1. lithia (#136): DFT-r2SCAN elastic constant (C11) 79.0 GPa, elastic constant (C12) 75.3 GPa, elastic constant (C13) 38.3 GPa, elastic constant (C33) 196 GPa, elastic constant (C44) 60.3 GPa, elastic constant (C66) 76.6 GPa
2. nitrogen dioxide (#2), under an applied pressure of 8 GPa: r²SCAN+D3(BJ) lowest optical phonon at the zone centre (negative if imaginary) 143.2 cm⁻¹